Simulation summary

crystal & symmetry & case & functional & energy difference ΔE with respect to the P1 ordered configuration [meV per atom] \\
\hline
monoclinic Se$_3$S & C2 & ordered C2 structure with 0% unlike-atom pairs & rev-vdW-DF2 & -10.83 \\